DFT results

Compound	Symmetry	Theory	Result
InAlIrO6	P-31c	r2SCAN	magnitude of the Ir spin magnetic moment with spin-orbit coupling 0.97 μB; magnitude of the O spin magnetic moment with spin-orbit coupling 0.15 μB
Ni2RhPt5	Pbam	r2SCAN	magnitude of the Ni spin magnetic moment with spin-orbit coupling 0.96 μB; magnitude of the Rh spin magnetic moment with spin-orbit coupling 0.53 μB; magnitude of the Pt spin magnetic moment with spin-orbit coupling 0.19 μB; total spin magnetization with SOC 3.22 μB per formula unit
UMg2Na3Te6	C2/m	r2SCAN+rVV10	magnitude of the U spin magnetic moment with spin-orbit coupling 1.53 μB
PuCa2NaBr8	P2/m	r2SCAN+rVV10	magnitude of the Pu spin magnetic moment with spin-orbit coupling 4.63 μB; total spin magnetization with SOC 4.85 μB per formula unit
UBaNa2F8	P1	r2SCAN+U	magnitude of the U spin magnetic moment with spin-orbit coupling 1.60 μB; total spin magnetization with SOC 1.89 μB per formula unit
CrSnTe3	R-3	r2SCAN+rVV10	magnitude of the Cr spin magnetic moment with spin-orbit coupling 3.07 μB; magnitude of the Te spin magnetic moment with spin-orbit coupling 0.15 μB; total spin magnetization with SOC 2.54 μB per formula unit
AuCo2V2	P4/mbm	r2SCAN	magnitude of the V spin magnetic moment with spin-orbit coupling 0.15 μB; magnitude of the Co spin magnetic moment with spin-orbit coupling 0.92 μB
Pt2CoSc8	C2/m	r2SCAN	magnitude of the Co spin magnetic moment with spin-orbit coupling 1.15 μB
Al2CuPt2CoTi2	P-4m2	r2SCAN	magnitude of the Co spin magnetic moment with spin-orbit coupling 1.71 μB
Mo2PaAcO8	I-4	r2SCAN+U	magnitude of the Pa spin magnetic moment with spin-orbit coupling 0.15 μB; magnitude of the Mo spin magnetic moment with spin-orbit coupling 1.03 μB; total spin magnetization with SOC 3.99 μB per formula unit
Rb5NpF9	Cmc21	r2SCAN+U	magnitude of the Np spin magnetic moment with spin-orbit coupling 2.49 μB; total spin magnetization with SOC 2.87 μB per formula unit
Ir12CoCr3	P4/mmm	r2SCAN	magnitude of the Cr spin magnetic moment with spin-orbit coupling 2.35 μB; magnitude of the Co spin magnetic moment with spin-orbit coupling 1.90 μB; magnitude of the Ir spin magnetic moment with spin-orbit coupling 0.30 μB; total spin magnetization with SOC 1.73 μB per formula unit
NpNiKS3	Cmcm	r2SCAN	magnitude of the Ni spin magnetic moment with spin-orbit coupling 0.81 μB; magnitude of the Np spin magnetic moment with spin-orbit coupling 2.85 μB
USeCl	P-1	r2SCAN+rVV10	magnitude of the U spin magnetic moment with spin-orbit coupling 2.58 μB; total spin magnetization with SOC 2.89 μB per formula unit
K2YPuO4	P2/m	r2SCAN	magnitude of the Pu spin magnetic moment with spin-orbit coupling 4.20 μB
Al7FeBi4O18	P2	r2SCAN+U	magnitude of the Fe spin magnetic moment with spin-orbit coupling 3.97 μB